We ran r²SCAN on trigonal Ta2C [P-31m, No. 162] and found that its conventional cell volume is 124.1 Å³ and its number of atoms in the cell is 9. We ran PBEsol on cubic SnGe [F-43m, No. 216] and found that its conventional cell volume is 228.4 Å³, its number of formula units Z is 4 and its volume per atom is 28.55 Å³. When tetragonal Hf5Cd4Al [P4/mmm, No. 123] is calculated with HSE06, the conventional cell volume is 206.3 Å³ and the number of formula units Z is 1. We ran PBEsol on orthorhombic Hf2NbNi4Ge4 [Immm, No. 71] and found that its conventional cell volume is 313.4 Å³, its number of formula units Z is 2 and its volume per atom is 14.24 Å³. We ran r2SCAN+rVV10 on hexagonal NaPt3Pb2 [P63/mmc, No. 194] and found that its conventional cell volume (12 atoms) is 261.7 Å³. When rhombohedral Y2ZnTlBi [R3m, No. 160] is calculated with r²SCAN, the conventional cell volume (hexagonal axes) is 403.4 Å³ and the number of formula units Z is 3. When monoclinic MoAs2 [C2/m, No. 12] is calculated with r²SCAN, the conventional cell volume (12 atoms) is 203.7 Å³. We ran r2SCAN+D3(BJ)-ATM on orthorhombic AgZrZnSn [Pmmm, No. 47] and found that its conventional cell volume is 75.40 Å³ and its number of atoms in the cell is 4.